Calculated properties

Li4Mg3ZnAs4 (lithium magnesium zinc arsenide) (space group P-43m) | PET-OMAD-S (machine-learned potential) | cell volume V: 225.6 Å³ | number of formula units Z: 1
Zn2TaN3 (zinc tantalum nitride) (space group Cmc21) | PET-MAD-S 1.6+D3(BJ) (machine-learned potential) | unit cell volume (24 atoms): 297.1 Å³
ZrNbC2 (zirconium niobium carbide) (space group R-3m) | r2SCAN | unit-cell volume (hexagonal axes, 12 atoms): 145.0 Å³ | volume per atom: 12.08 Å³
SmIr2B (samarium iridium boride) (space group P6222) | PBE | unit cell volume: 196.0 Å³ | number of atoms in the cell: 12 | volume per atom: 16.33 Å³